Simulation summary

At the LDA level, gupeiite (triiron silicide) shows a total spin moment of 4.09 μB/formula unit.